hexagonal NbN(10-10)/cubic ZnSe(110) | r2SCAN+rVV10 (remark: this method failed a lab check: work of separation) | interface separation energy: 0.353 J m⁻²
orthorhombic BaAg2(011)/cubic Au(110), coincidence cell 3 | r2SCAN+rVV10 | interface separation energy: 1.96 J m⁻² | shortest nearest-neighbour distance across the interface: 2.75 Å | interfacial contact potential: -2.77 eV
I4/mcm Ta2B(101) on P42/mnm MgF2(100) | r2SCAN+rVV10 (remark: this method failed a lab check: work of separation) | interface separation energy: 0.922 J m⁻²
Co(0001) on Ga2O3(100) (β-gallia structure) | r2SCAN+rVV10 (remark: this method failed a lab check: a work of adhesion's change between two substrates) | work of interfacial separation per unit area: 1.02 J m⁻² | min(W_sep, 2γ_metal): 1.02 J m⁻² | contact angle θ: 127 °